First-principles data

We ran r2SCAN meta-GGA on Be2 Cd1 S5 Zn2 (space group R3m) (P = 12 GPa) (remark: without LO-TO splitting) and found that its highest zone-center phonon frequency is 700 cm⁻¹.

When BaZnTe2O7 (space group Ama2) is calculated with r2SCAN meta-GGA (remark: signs depend on the cell's orientation), the piezoelectric stress coefficient (e15) is -0.04 C/m², the piezoelectric stress coefficient (e24) is -0.10 C/m², the piezoelectric stress coefficient (e31) is -0.35 C/m², the piezoelectric stress coefficient (e32) is -0.05 C/m² and the piezoelectric stress coefficient (e33) is 0.56 C/m².

We ran r2SCAN+U on Co2 F8 Ge1 (space group P1̄) and found that its volume is 12 Å³ per atom.

When AgAlTe2 (space group I-42d) is calculated with r2SCAN+rVV10, the shear modulus is 17 GPa and the Young's modulus is 46 GPa.

We ran r2SCAN meta-GGA on Cs2 N2 O5 (space group Ima2) and found that its field gradient Vzz (Cs) is -1.97 ×10²¹ V/m², its field gradient's asymmetry (Cs) is 0.09, its quadrupole coupling size (Cs) is 0.163 MHz and its highest NQR line (Cs) is 0.035 MHz.

When a carbon-for-oxygen substitution (C_O) in delafossite CuScO₂ (space group R3̄m) is calculated with r2SCAN with HSE06 band edges, the transition level above valence band (-1/-2) is 2.29 eV and the transition level below conduction band (-1/-2) is 1.31 eV.

We ran r2SCAN meta-GGA on Cu2 Pd5 Y3 (space group P4/mbm) and found that its absorption of a small sphere in water (400 to 700 nm) is 22 μm²/μm³ and its absorption of a small sphere in water (700 to 1350 nm) is 5.2 μm²/μm³.

When Ac1 Cs2 Sc1 Te4 (space group P2/m) is calculated with r2SCAN+rVV10, the mean Bader charge (Cs) is 0.76 e, the mean Bader charge (Sc) is 1.74 e, the mean Bader charge (Ac) is 1.89 e and the mean Bader charge (Te) is -1.29 e.

We ran r2SCAN+rVV10 on TcBr3 (space group Pmmn) and found that its calculated Kane energy of the transition across the least direct gap is 0.01 eV.

When Cd1 Mo1 Ta2 (space group P4/mmm) is calculated with r2SCAN meta-GGA, the formation energy is 0.1 eV per atom.

We ran DFT-LDA on Cu1 Rh2 W1 (space group I4/mmm) and found that its density of states within about 0.2 eV of the Fermi level is 0.442 states/eV per atom and its mean Fermi velocity is 5.657 10⁵ m/s.

When Mg3 Pt4 Zr1 (space group Pmma) is calculated with r2SCAN meta-GGA, the states at the Fermi level per eV per atom of its element (Zr 4d) is 0.59 and the states at the Fermi level per eV per atom of its element (Pt 5d) is 0.13.

When Er1 P2 Se6 Tl1 (space group P2₁) is calculated with r2SCAN+rVV10, the elastic constant (C46) is 1.2 GPa.

We ran r2SCAN+rVV10 on Pnma P2O5(100) on Pm-3m BaSnO3(110) and found that its work of separation is 1.25 J/m², its shortest distance across is 1.51 Å and its interface dipole is 1.49 eV.

We ran HSE06 hybrid DFT on Si on Zr's site in ZrSiO4 (space group I41/amd) and found that its transition level above valence band (0/-1) is 4.99 eV, its transition level below conduction band (0/-1) is 1.46 eV, its transition level above valence band (-1/-2) is 5.22 eV and its transition level below conduction band (-1/-2) is 1.22 eV.

When F1 Rb3 S2 (space group P4/mmm) is calculated with r2SCAN+rVV10, the net magnetic moment is 0.0 μB per atom.

When Se2 Sr1 (space group I4/mcm) is calculated with r2SCAN+SOC (remark: The undoped crystal's own electrons and holes change the coefficient by 10 μV/K or more up to 10¹⁸ per cm³ at 900 K, and the second set's often at heavier doping and lower temperature too. Those values hang on the gap, and on giving electrons and holes the same relaxation time. r2SCAN usually makes a gap too narrow. HSE06 gives these bands a gap of 1.47 eV), the undoped Seebeck coefficient (a, 600 K) is -74 μV/K, the undoped Seebeck coefficient (a, 900 K) is -66 μV/K, the undoped Seebeck coefficient (c, 600 K) is -83 μV/K and the undoped Seebeck coefficient (c, 900 K) is -34 μV/K.

When NaTlIrF6 (space group P-31c) is calculated with r2SCAN meta-GGA, the site moments (Ir) is 0.53 μB and the site moments (F) is 0.04 μB.

We ran HSE06 with spin-orbit coupling where it matters, at 300 K on ZnBeS2 (space group Pna21) and found that its density-of-states mass of the holes in HSE06 is 1.01 mₑ.

When Hf2 In3 N3 Zr4 (space group C2/c) is calculated with r2SCAN meta-GGA, the electrons per atom (filled shells, Hf 5d) is 2.7, the band centre from the Fermi level (filled shells, Hf 5d) is -3.02 eV, the electrons per atom (filled shells, Zr 4d) is 2.8, the band centre from the Fermi level (filled shells, Zr 4d) is -2.76 eV, the electrons per atom (filled shells, In 5s) is 1.1 and the band centre from the Fermi level (filled shells, In 5s) is -5.79 eV.

We ran DFT (PBEsol) on MgBeGe2P4 (space group I-4) (-3.6% biaxial strain in the (001) plane, other dimensions held) and found that its lowest optical phonon at the zone centre (negative if imaginary) is 90.12 cm⁻¹.

When Ag3 F7 Ti1 (space group R3m) is calculated with r2SCAN meta-GGA, the lattice constant a is 7.198 Å and the lattice constant c is 9.720 Å.

We ran r2SCAN meta-GGA on Ga1 La2 Mg1 S5 (space group Cmc2₁) and found that its field gradient Vzz (Mg) is 0.42 ×10²¹ V/m², its field gradient's asymmetry (Mg) is 0.70, its quadrupole coupling size (Mg) is 2.03 MHz, its highest NQR line (Mg) is 0.563 MHz, its field gradient Vzz (Ga) is 4.71 ×10²¹ V/m² and its field gradient's asymmetry (Ga) is 0.55.

When a nitrogen-for-oxygen substitution (N_O) in devitrite (Na₂Ca₃Si₆O₁₆) (most favourable growth environment for this defect, position 2i, (x, y, z) = (0.28, 0.02, 0.54)) is calculated with r2SCAN with HSE06 band edges, the formation energy with Fermi level at valence band top (charge +1) is 3.20 eV, the formation energy with Fermi level at valence band top (charge 0) is 2.60 eV and the formation energy with Fermi level at valence band top (charge -1) is 5.03 eV.

When Mn1 Nb1 (space group Pm3̄m) is calculated with DFT (PBEsol), the bulk modulus is 239 GPa.

We ran r2SCAN+rVV10 on a chemically disordered alloy of GaSb₁₋ₓPₓ (x = 0.622) (space group F4̄3m) and found that its formation energy is -0.3 eV per atom.

When C2H2F3NO (space group P212121) is calculated with r2SCAN+rVV10 shifted to the HSE06 gap, the refractive index at long wavelengths is 1.48, the electronic permittivity is 2.18, the refractive index at 589 nm is 1.49, the birefringence at long wavelengths is 0.140, the birefringence at 589 nm is 0.148 and the Abbe number is 71.

When Ge1 Rh2 S5 (space group C2) is calculated with r2SCAN+rVV10, the formation energy is -0.5 eV per atom.

When Mg4 N8 Ti3 V1 (space group R3̄m) is calculated with PBEsol+DMFT at 600 K, the magnetic ions' share of the states at the poorer edge of the gap by DMFT, taken as 0 if there is no gap or a wide band sets it is 0.00 %.

We ran r2SCAN meta-GGA on Fe5 Ni3 (space group Cmmm) and found that its log moment slope with log volume is 0.53 and its hydrostatic bulk modulus is 181 GPa.

We ran r2SCAN meta-GGA on Cd1 Na2 O4 Sn1 (space group I4̄) (remark: without LO-TO splitting) and found that its highest zone-center phonon frequency is 661 cm⁻¹.

We ran r2SCAN meta-GGA on Co3 Ga1 Mg2 (space group P6₃/mmc) and found that its interband ε2 (3 eV) is 11 and its interband ε2 (5 eV) is 7.1.